Cl6K4Zn (space group R-3c) was studied in HSE06 hybrid DFT, where its theoretical electronic band gap equals 5.76 eV.
Within HSE06 hybrid DFT, a (010)-oriented CuGaSe3Zn surface (space group Cm) (5.9 Å slab) is found to have a theoretical electronic band gap of 1.97 eV.
Within GW (G0W0@r²SCAN), Al2Ga3P4Sb (space group Imm2) is found to have a theoretical electronic band gap of 1.66 eV.
Within HISS, a film, in (100) orientation, of Ge2MnRhSr (≈8 Å thick, Mn → Fe substitution at the outermost Mn sites) is found to have a theoretical electronic band gap of 0.00 eV.
Al2CdSe3Te (space group P1) was studied in r2SCAN meta-GGA, where its theoretical electronic band gap equals 2.31 eV.
Cu2MgTe4Ti (space group Pmm2) was studied in HSE06 hybrid DFT, where its theoretical electronic band gap equals 0.96 eV.
Within r2SCAN meta-GGA, GeF3 (space group R-3) is found to have a theoretical electronic band gap of 4.80 eV.
Within r²SCAN+SOC, La2Ag2SiSn (space group P3m1) is found to have a theoretical electronic band gap of 0.00 eV.